DFT results

BiGaO3 in R-3 was studied in r2SCAN+rVV10, where its hole mass (in the ab plane) equals 1.5 m_e and its hole mass (along c) equals 2.5 m_e. Within r²SCAN, Ba3In2Ge2 in Immm is found to have an absorption of a small sphere in water (400 to 700 nm) of 13 μm²/μm³ and an absorption of a small sphere in water (700 to 1350 nm) of 4.5 μm²/μm³. Bi3O2Se3 in I4/mmm was studied in r2SCAN + spin-orbit coupling (remark: The undoped crystal's own electrons and holes change the coefficient by 10 μV/K or more up to 10¹⁹ per cm³ at 300 K, up to 10²⁰ at 600 K and up to 10²⁰ at 900 K, and the second set's often at heavier doping and lower temperature too. Those values, of which some even have their sign reversed, hang on the gap, and on giving electrons and holes the same relaxation time. r2SCAN usually makes a gap too narrow), where its undoped conductivity over relaxation time (a, 300 K) equals 0.76 ×10¹⁸ per Ω m s, its undoped conductivity over relaxation time (a, 600 K) equals 5.6 ×10¹⁸ per Ω m s and its undoped conductivity over relaxation time (a, 900 K) equals 12 ×10¹⁸ per Ω m s. MoB3 in R-3m was studied in r²SCAN, where its rms displacement along one axis at 298 K (Mo) equals 0.043 Å and its rms displacement along one axis at 298 K (B) equals 0.059 Å. KZrF5·H2O in P21/c was studied in r²SCAN, where its energy above hull equals 1 meV/atom, its cohesive energy equals 4.85 eV/atom and its density equals 3.23 g/cm³. ordered CdS0.5Se0.5 in I41/amd (+0.75% biaxial strain in the (001) plane) was studied in CHGNet 0.3.0 (machine-learned potential), where its volume equals 22.6 Å³/atom. Within r²SCAN, Ni2Au4Cu3Sn3 in P3m1 is found to have a computed band gap of 0.00 eV. Within r²SCAN, CaBeB2O5 in P21/c is found to have an energy above hull of 0.0 meV/atom, a cohesive energy of 6.55 eV/atom and a density of 3.06 g/cm³. ordered In0.25Ga0.5Al0.25As in Pmm2 (-1.6% biaxial strain in the (001) plane) was studied in r²SCAN, where its lowest optical phonon at the zone centre (negative if imaginary) equals 55.36 cm⁻¹. BaAuGa2Sn in I4mm was studied in r²SCAN (remark: metallic, and in good metals electrons carry most of the heat), where its bulk over shear modulus equals 2.50, its longitudinal sound speed equals 3.33 km/s, its transverse sound speed equals 1.70 km/s, its mean sound speed equals 1.91 km/s, its Debye temperature equals 195 K and its minimum lattice thermal conductivity equals 0.44 W/(m K). YSi2 in Fm-3m was studied in RPA@r2SCAN, where its formation energy equals 0.27 eV/atom. Pt2NiSi3 in R3m was studied in r²SCAN, where its density of states within about 0.2 eV of the Fermi level equals 0.368 states/eV per atom. Within TM, InZrAg in P63/mmc is found to have a volume of 20.0 Å³/atom. La3Pd2Al4 in C2/m was studied in r²SCAN, where its bulk modulus equals 71 GPa. Within r²SCAN, Cs3K2AuSb2 in R-3m (-1.2% biaxial strain in the (0001) plane) is found to have an energy relative to the unstrained cell of 1.591 meV/atom and a mean in-plane stress, positive in tension of -0.526 GPa. Cd7Se3Te4 in R3m (on the lattice of Hg7Se3Te4) was studied in r²SCAN, where its mean distance to the nearest neighbour equals 2.741 Å and its mean distance from the Cd site to its 4 nearest neighbours equals 2.778 Å.